CrCuP<sub>2</sub>Se<sub>6</sub> (space group C2) was studied in r²SCAN+rVV10, where its exfoliation energy equals 17.6 meV/Å², its exfoliation energy equals 59 meV/atom, its layer ionisation energy equals 5.26 eV and its layer electron affinity equals 4.30 eV.